DFT results

formula, symmetry, method, remark, total spin moment per formula unit [μB]
Ca3Au3PbAs2, P-62m, r2SCAN, -, 0.00
AuCoF6, P-1, HSE06, other calculations of this phase find no net moment, 4.0
KLi2(OH)3, P21/m, r²SCAN+rVV10, -, 0.00
Co3TeO6, P-1, r2SCAN, -, 0.00
TbIrPb, P-62m, r2SCAN, 4f moments left out, 0.00
Y6BiSe4, Cmcm, r2SCAN, -, 0.00
FeRh4AuGa2, P4/mmm, HSE06, doubtful: it relaxed to a cell whose proportions differ from the given one's by over 8%; another spin order may be lower, 5.21
Pd3CuAl, Cmmm, r2SCAN, -, 0.00